First-principles data

According to rigid-ion Morse (force field), SnSi₂O₆ in C222, no. 21 has a unit-cell volume (Z = 2) of 302.6 Å³ and a volume per atom of 16.81 Å³. According to M06-SX, CsAg2Cl3 in Immm has a unit-cell volume of 345.1 Å³ and a number of formula units Z of 2. At the PET-MAD-S 1.6 (machine-learned potential) level, Ta₂SiC in P6₃/mmc, no. 194 shows a unit-cell volume of 109.8 Å³, a number of atoms in the cell of 8 and a volume per atom of 13.73 Å³. At the r²SCAN+U level, CoLi₂P₄O₁₂ in C2/c, no. 15 shows a unit-cell volume of 963.7 Å³, a number of formula units Z of 4 and a volume per atom of 12.68 Å³. At the r2SCAN level, TiKSbO₅ in Cc, no. 9 shows a unit-cell volume (32 atoms) of 459.5 Å³. At the optB88-vdW level, Mn₅Ni intermetallic in P6̄2m, no. 189 shows a unit-cell volume of 63.49 Å³ and a number of formula units Z of 1. According to PBEsol, Sc₃Ni₂Cd intermetallic in P4/mmm, no. 123 has a unit-cell volume of 103.0 Å³ and a number of atoms in the cell of 6. At the PET-OMat-S (machine-learned potential) level, Si2CAs4 in Aea2 shows a unit-cell volume (28 atoms) of 678.8 Å³.